First-principles data

crystal & space group & theory & real permittivity ε′ at 633 nm & ε2 at 633 nm \\
\hline
tetragonal Ga9NiSm2Ge2 & P4/nmm & r2SCAN & -4.6 & 33 \\
Sc3Zn2Sn & Cmmm & r2SCAN & -0.43 & 22 \\
hexagonal Ag3Ca3Sb2As & P-62m & r2SCAN & 17 & 9.4 \\
orthorhombic Al4SrBa & Imm2 & r2SCAN & 7.0 & 30 \\